CuBe₂GaSe₄ [I4̄2m, no. 121], hole-type charge carriers | r²SCAN with spin–orbit coupling | thermoelectric power at 300 K and a carrier density of 1e+18 cm⁻³: 503 uV/K | thermoelectric power at 300 K and a carrier density of 1e+19 cm⁻³: 316 uV/K | thermoelectric power at 300 K and a carrier density of 1e+20 cm⁻³: 166 uV/K | thermoelectric power at 300 K and a carrier density of 1e+21 cm⁻³: 70 uV/K